Computed values

Formula & Space group & Case & Functional & Remark & Result \\
\hline
tetragonal VTe$_4$ & P4/mcc & Au$_\text{i}$ & r2SCAN+rVV10 & - & Au–host binding energy for a single guest atom -0.90 eV; lattice volume expansion due to a single gold interstitial 7.0 Å³; change in total magnetization of the cell upon insertion of one Au atom 7.07 Bohr magnetons \\
orthorhombic Fe$_3$Cu & Cmmm & - & r2SCAN & - & ΔH$_f$ 0.05 eV atom⁻¹ \\
Ca2Zn3In5 & Ibam & - & r2SCAN & - & theoretical band-gap energy 0.00 eV \\
PbSb2O6-type CaSb2O6 & P-31m & La on Ca's site & HSE06 & further charges may be stable & trap level E$_t$ − E$_v$ (+/0) 4.71 eV; trap depth E$_c$ − E$_t$ (+/0) 0.07 eV \\
rhombohedral Y$_4$RuCu$_2$Zn & R$\bar{3}$m & - & r2SCAN & - & volume-normalized absorption cross section of a small nanosphere in water (400–700 nm) 22 μm²/μm³; volume-normalized absorption cross section of a small nanosphere in water (700–1350 nm) 8.5 μm²/μm³ \\
BaSr2Mg & P4/mmm & - & MACE-MPA-0 (machine-learned potential) & without LO-TO splitting & highest optical phonon frequency at Γ 152 cm-1 \\
rhombohedral RbYbO$_2$ & R$\bar{3}$m & - & HSE06 & - & electronic part of the relative permittivity (ε$_{el}$) 3.38; index of refraction 1.84; optical anisotropy Δn 0.093; R (below E$_g$) 0.087; optical polarizability 6.94 Å³ per formula unit \\
monoclinic Na$_3$Pa$_2$ZrSe$_6$ & C2/m & - & r2SCAN & - & ΔH$_f$ -1.53 eV atom⁻¹ \\